Simulation summary

Task: estimate the r2SCAN+U result for CdNiSnO4 [Imma].
Answer: Néel point 15 K, mean-field ordering temperature 23 K, Curie-Weiss temperature θCW -11 K, magnon energy bandwidth 11 meV, max. magnon speed 3.0 km/s and min. magnon speed 1.5 km/s